DFT results

formula & symmetry & functional & auxiliary-field QMC bulk modulus B [GPa] & volume from auxiliary-field quantum Monte Carlo [Å³ per atom] & AFQMC volume correction [%] \\
\hline
RhSrLiF$_6$ & #149 & AFQMC on the volume (with the RPA's size correction) & 62.1 & 13.73 & -0.7 \\